Computed values

formula	space group	functional	unit-cell volume (hexagonal axes) [Å³]	number of formula units Z
InAlAsSb	#160	PET-OMAD-S (machine-learned potential)	343.0	3